Calculated properties

zirconium vanadium gallium nitride ZrV$_{5}$Ga$_{2}$N$_{2}$ (Amm2, no. 38)
functional: PET-MAD-S 1.6 (machine-learned potential)
lowest optical-branch frequency at the BZ center (negative for an imaginary mode): 93.66 cm^-1

Al (100) (Fm-3m) covered by ZrSiSe (001) (P4/nmm)
functional: r2SCAN+rVV10
work of separation W$_{sep}$: 0.549 J/m^2
shortest interatomic distance across the interface: 2.62 Å
CPD: 0.588 eV